DFT results

Formula & Symmetry & Method & Result \\
\hline
Ge2SeS & #11 & DFT (r2SCAN) & cell volume 187.4 Å³; number of formula units Z 2 \\
Rb2TlVO4 & #11 & PBE+U & cell volume (16 atoms) 345.4 Å³ \\
ZrWC2 & #187 & DFT-LDA & cell volume (4 atoms) 43.77 Å³; volume per atom 10.94 Å³ \\
Pt3Cd7 & Im-3m & DFT (PBEsol) & cell volume 819.7 Å³; number of formula units Z 4; volume per atom 20.49 Å³ \\
Cu2ZnGeTe4 & #82 & PET-OMat-S (machine-learned potential) & cell volume 448.1 Å³; number of formula units Z 2 \\
La3Pt2 & R-3 & DFT (PBEsol) & cell volume (hexagonal axes, Z = 9) 1201 Å³; volume per atom 26.69 Å³ \\
Fe8Ti3O18 & #12 & r²SCAN+U & cell volume (Z = 2) 705.9 Å³ \\
MoRuRhSi & #139 & PET-OMat-S (machine-learned potential) & cell volume 219.2 Å³; number of formula units Z 4 \\